Computed values

With HSE06 hybrid DFT, we obtain for the (30-1) ordered ZnTe$_{0.5}$Se$_{0.5}$ surface (Cm, no. 8) (terminated by Zn$_{2}$TeSe (out of Zn$_{3}$Te$_{2}$Se$_{2}$), with Zn beneath, from the bulk band edges) a surface electron affinity χ of 3.75 eV.